Computed values

* SrCo2(PO4)2 in P-1, No. 2, (010) surface plane, top layer O, then Co: r2SCAN+U energy of filled surface states above the top of the valence band 0.35 eV, unoccupied surface-state position below the conduction band edge 0.13 eV, mean in-plane tensile surface stress -0.2 N/m
* SrCu4F12 in Im-3, No. 204: r²SCAN atomic volume 13.1 A^3/atom